{"formula": "Hf2VPt(110) surface", "sg": "P4/mmm", "case": "slab thickness = 4.6 Å", "xc": "PBEsol+DMFT", "Sommerfeld coefficient γ [mJ/(mol K²)]": 13.268}